Computed values

Task: estimate the r²SCAN result for Zn<sub>2</sub>Dy (Imma).
Answer: E above hull 0.0 meV/atom, N(E<sub>F</sub>) 0.54 per eV per atom, bare electronic specific heat coefficient γ 3.81 mJ/(mol K²) and volumetric mass density 8.32 g/cm³

Q: What does r²SCAN give for RhCo<sub>2</sub>Nb (P4/mmm)?
A: The E above hull is 42 meV/atom, the energy of cohesion is 5.53 eV atom⁻¹, the N(E<sub>F</sub>) is 0.65 per eV per atom, the bare electronic specific heat coefficient γ is 6.12 mJ/(mol K²) and the volumetric mass density is 10.02 g/cm³.